Calculated properties

Calculations on the (10-14) surface of geikielite (MgTiO3) (space group R-3) with DFT (r2SCAN) (remark: about 1.5 eV less on a face of like energy) yield a surface semilocal ionisation energy of 7.66 eV and a surface semilocal electron affinity of 3.61 eV.

Calculations on a (0001)-oriented Al₆MgO₃₂PdV₈ surface (space group R3, No. 146) with r2SCAN+rVV10 yield a surface semilocal ionisation energy of 9.20 eV and a surface semilocal electron affinity of 7.29 eV.